[r²SCAN] ZnPdPr in #189: mean Pr Bader volume = 20.9 Å³, mean Pd Bader volume = 24.3 Å³, mean Zn Bader volume = 18.5 Å³